DFT results

compound; space group; functional; average QTAIM atomic volume of K [Å^3]; average QTAIM atomic volume of Li [Å^3]; average QTAIM atomic volume of Cu [Å^3]; average QTAIM atomic volume of F [Å^3]
KLiCuF₆; C2/m, no. 12; DFT-r2SCAN; 20.0; 3.2; 6.4; 14.2